- monoclinic BiPtTiO6 (No. 14): r2SCAN+rVV10 volume of the conventional unit cell (36 atoms) 425.5 Å³, volume per atom 11.82 Å³
- InGaNSb (P3m1): LDA unit-cell volume 83.93 Å³, number of formula units Z 1
- tetragonal Ti5Co4Pt (No. 123): EAM (force field) (remark: doubtful: it relaxed to a cell whose proportions differ from the given one's by over 8%) conventional cell volume 145.5 Å³, number of formula units Z 1, volume per atom 14.55 Å³
- monoclinic SrNi2O4 (No. 11): r2SCAN+U unit cell volume (14 atoms) 164.2 Å³
- tetragonal Nb5Ni (No. 123): AM05 volume of the unit cell (Z = 1) 99.03 Å³
- orthorhombic NbMo2N3 (No. 31): r²SCAN unit cell volume (Z = 2) 124.1 Å³
- monoclinic Sc6InGa2S3 (No. 12): MACE-MPA-0 (machine-learned potential) cell volume (24 atoms) 478.1 Å³, volume per atom 19.92 Å³
- orthorhombic Ag3Ge2 (No. 63): r²SCAN cell volume 404.8 Å³, number of atoms in the cell 20